Q: What does PBEsol give for AgHg₂InSeS₃ (#8)?
A: The cell volume is 406.3 Å³, the number of atoms in the cell is 16 and the volume per atom is 25.39 Å³.

Task: estimate the r2SCAN+rVV10 result for ordered BeZnSe₁.₅Te₀.₅ (#160).
Answer: cell volume (hexagonal axes) 507.1 Å³ and number of atoms in the cell 24

Q: What does r2SCAN give for rock-salt VN (Fm-3m)?
A: The cell volume (Z = 4) is 69.23 Å³.

Task: estimate the PBEsol result for Pt₂ZnPb₂ (#164).
Answer: cell volume (Z = 1) 106.9 Å³

Q: What does PET-MAD-S 1.6 (machine-learned potential) give for Ti4PdPt3Si4 (P-43m)?
A: The cell volume is 201.0 Å³, the number of formula units Z is 1 and the volume per atom is 16.75 Å³.

Q: What does r2SCAN give for CoPtCu₂ (#139)?
A: The cell volume is 101.0 Å³ and the number of atoms in the cell is 8.

Q: What does PET-MAD-S 1.6 (machine-learned potential) give for Ba₂N₂F (#15)?
A: The cell volume (Z = 4) is 428.0 Å³.

Q: What does PBEsol give for WCo₂Ga (#123)?
A: The cell volume is 48.15 Å³, the number of formula units Z is 1 and the volume per atom is 12.04 Å³.

Task: estimate the r2SCAN result for La₄NiPd₃Zn₂ (#8).
Answer: cell volume (20 atoms) 445.9 Å³

Task: estimate the PBE+D3(BJ) result for SeCl₄ (#19).
Answer: cell volume 526.6 Å³, number of atoms in the cell 20 and volume per atom 26.33 Å³

Q: What does revTPSS give for scheelite ZrGeO₄?
A: The cell volume is 254.4 Å³ and the number of formula units Z is 4.

Q: What does PBE0 give for Ba2HgTe2F2 (P-4m2)?
A: The cell volume is 199.3 Å³ and the number of formula units Z is 1.

Task: estimate the SevenNet-l3i5 (machine-learned potential) result for ordered CoIrGe₀.₅Si₁.₅ (#6).
Answer: cell volume 106.7 Å³, number of atoms in the cell 8 and volume per atom 13.34 Å³

Task: estimate the r2SCAN result for SnV₂O₇ (#4).
Answer: cell volume 325.8 Å³, number of atoms in the cell 20 and volume per atom 16.29 Å³

Q: What does r2SCAN+rVV10 give for Ni₈N (#225)?
A: The cell volume is 361.7 Å³ and the number of formula units Z is 4.

Task: estimate the PBE+U result for SrNiAlO₄ (#5).
Answer: cell volume 402.1 Å³, number of atoms in the cell 28 and volume per atom 14.36 Å³